Computed values

Within r2SCAN+rVV10, ScTeBr (Pmmn) is found to have an electron mass (along a) of 1.0 m_e, an electron mass (along b) of 1.0 m_e and an electron mass (along c) of 2.2 m_e. RbInO2 (R-3m) was studied in DFT (r2SCAN), where its lattice thermal conductivity along a at 300 K by the Boltzmann equation in r2SCAN equals 9.25 W/(m K), its lattice thermal conductivity along b at 300 K by the Boltzmann equation in r2SCAN equals 9.25 W/(m K), its lattice thermal conductivity along c at 300 K by the Boltzmann equation in r2SCAN equals 5.77 W/(m K), its free path beyond which half of the heat is carried at 300 K by the Boltzmann equation in r2SCAN equals 17.8 nm, its mean lattice thermal conductivity with one isotope of each element at 300 K by the Boltzmann equation in r2SCAN equals 8.15 W/(m K) and its share of the heat-carrying phonons' scattering that is by four-phonon collisions at 300 K by the Boltzmann equation in r2SCAN equals 10.8 %. Within hybrid DFT (HSE06), Mg3Au4Al (P4/mmm) is found to have a computed band gap of 0.0 eV. Within MACE-MPA-0 (machine-learned potential), Pt2Si (I4/mmm) (+2% uniaxial strain along [001]) is found to have a lowest optical phonon at the zone centre (negative if imaginary) of 136.3 cm⁻¹.